zinc-blende cobalt(II) oxide, double counting: following, kelvin: 600 by PBEsol+DMFT at 600 K => proportion of states on the magnetic ions at the poorer edge of the DMFT band gap, defined as 0 if the gap is absent or set by a broad band 0.0 %